Simulation summary

Rb₃CmV₂O₈ [P3̄m1, trigonal]
functional: DFT (r2SCAN)
energy above hull: 0.0 meV/atom
cohesive energy: 5.45 eV/atom
density: 4.83 g/cm³
net moment: 0.00 μB per formula unit
formation energy with spin-orbit coupling: -2.724 eV/atom

Ta3Cr2 [I4/mmm]
functional: PET-OMat-S (machine-learned potential)
lowest optical phonon at the zone centre (negative if imaginary): 63.68 cm⁻¹

Ag₂GeP₂ [I4̄2d, tetragonal]
functional: DFT (r2SCAN)
reflectance (450 nm): 48 %
reflectance (550 nm): 48 %
reflectance (633 nm): 42 %
reflectance (650 nm): 41 %

Lu5As2O10Cl [C2/m]
functional: DFT (r2SCAN)
distance to the next valence band: 0.65 eV

orthorhombic lanthanum chromite
functional: r²SCAN+U
shear modulus: 99 GPa
Young's modulus: 252 GPa

lanthanum chromate(V) [I4₁/amd, tetragonal]
functional: r²SCAN+U shifted to the HSE06 gap
calculated onset above band gap: 0.12 eV
onset of direct absorption at 10 per μm: 4.14 eV
direct absorption at 589 nm: 0.00 per μm
efficiency of an ideal solar cell 0.5 μm thick by direct absorption: 7.9 %

LaIrB [Cmce]
functional: DFT (r2SCAN)
states at Fermi level with spin-orbit coupling: 0.46 per eV per atom
cohesive energy with spin-orbit coupling: 6.23 eV/atom

intermetallic Ca₈RhAu₂ [C2/m, monoclinic]
functional: DFT (r2SCAN)
reflectance (450 nm): 53 %
reflectance (550 nm): 59 %
reflectance (633 nm): 57 %
reflectance (650 nm): 57 %

ZnAuF6 [P21/c]
functional: DFT (r2SCAN)
energy above hull: 55 meV/atom
cohesive energy: 2.87 eV/atom
density: 5.82 g/cm³
formation energy with spin-orbit coupling: -1.628 eV/atom

intermetallic MnGa₂Al₆ [P6̄2m, hexagonal]
functional: DFT (r2SCAN)
formation energy: 0.0 eV/atom

calcium metavanadate [C2/m, monoclinic]
functional: HSE06+D3
calculated least direct gap: 4.61 eV

Co₈PdS₈ (cobalt palladium sulfide) [Fm3̄m, cubic]
functional: DFT (r2SCAN)
electrons per atom (filled shells, Co 3d): 7.9
band centre from the Fermi level (filled shells, Co 3d): -2.25 eV
electrons per atom (filled shells, Pd 4d): 8.9
band centre from the Fermi level (filled shells, Pd 4d): -3.81 eV
electrons per atom (filled shells, S 3p): 4.5
band centre from the Fermi level (filled shells, S 3p): -5.69 eV

hexagonal lanthanum oxide [P3̄m1, trigonal], Y on the La site adjacent to N on the O site (Y_La–N_O)
functional: DFT (r2SCAN)
remark: the host may rearrange around N_O–Y_La(+2)
transition level above valence band (+2/0): 1.24 eV

FeSbSe [P2₁/c, monoclinic], As on the Se site (As_Se)
functional: r²SCAN with HSE06 band edges
remark: Its formation energy is below zero at every Fermi level, so either the crystal takes up this defect in bulk, or a competing phase that would limit it isn't listed
zero phonon line (hole capture at charge -1): 0.74 eV
relaxation energy (hole capture at charge -1): 0.10 eV
emission peak if radiative (hole capture at charge -1): 0.64 eV
emission width at 300 K (hole capture at charge -1): 0.17 eV

delafossite LaCuO2 [R-3m], electrons
functional: HSE06+SOC
highest power factor over relaxation time (300 K): 13 ×10¹⁰ W/(m K² s)
highest power factor over relaxation time (600 K): 34 ×10¹⁰ W/(m K² s)
highest power factor over relaxation time (900 K): 57 ×10¹⁰ W/(m K² s)

cubic Pb2ScTaO6 [Fm-3m]
functional: GW (G₀W₀@r²SCAN)
calculated least direct gap: 3.88 eV
quasiparticle weight at valence top: 0.76
quasiparticle weight at conduction bottom: 0.83
calculated band gap with spin-orbit coupling: 3.47 eV
calculated least direct gap with spin-orbit coupling: 3.47 eV

Si2SeS3 [Cm], electrons
functional: HSE06+SOC
Seebeck coefficient at 600 K (doping 1e+18 per cm³): -618 μV/K
Seebeck coefficient at 600 K (doping 1e+19 per cm³): -420 μV/K
Seebeck coefficient at 600 K (doping 1e+20 per cm³): -226 μV/K
Seebeck coefficient at 600 K (doping 1e+21 per cm³): -74 μV/K

intermetallic Mg₃InGa₁₂ [P4/mmm, tetragonal]
functional: DFT (r2SCAN)
electrons per atom (filled shells, In 5s): 1.1
band centre from the Fermi level (filled shells, In 5s): -4.76 eV
electrons per atom (filled shells, In 5p): 1.7
band centre from the Fermi level (filled shells, In 5p): -4.76 eV
electrons per atom (filled shells, Ga 4s): 1.3
band centre from the Fermi level (filled shells, Ga 4s): -5.53 eV

bixbyite In2O3 [Ia-3], vacancy of In next to interstitial F
functional: hybrid DFT (HSE06)
remark: v_In–F_i(0) can rearrange into a lower defect; the host may rearrange around v_In–F_i(0); v_In–F_i can rearrange into a lower defect; v_In(+2) can rearrange into a lower defect; the host may rearrange around v_In(+2); F_i(+1) can rearrange into a lower defect; F_i can rearrange into a lower defect
binding energy (positive if they attract) (Fermi level at the host's own trapped hole's level): -0.15 eV

LiLa₄AuO₈ (lithium lanthanum gold oxide) [Cmmm, orthorhombic]
functional: DFT (r2SCAN)
rms displacement along one axis at 298 K (Li): 0.125 Å
rms displacement along one axis at 298 K (La): 0.069 Å
rms displacement along one axis at 298 K (Au): 0.066 Å
rms displacement along one axis at 298 K (O): 0.089 Å

Zn₂Ge₂AsP₃ [C2, monoclinic]
functional: DFT (r2SCAN)
remark: without LO-TO splitting
highest zone-center phonon frequency: 383 cm-1

PbMg₄SSe₄ [R3m, rhombohedral]
functional: MACE-MPA-0 (machine-learned potential)
lowest optical phonon at the zone centre (negative if imaginary): 43.71 cm⁻¹

Zn₆S₃Te₂Se [C2, monoclinic]
functional: DSH
calculated band gap: 2.5 eV

intermetallic Ta₁₁NbCr₄ [Pm3̄m, cubic], uniaxial [111] strain of +1%
functional: DFT (r2SCAN)
volume: 16 Å³/atom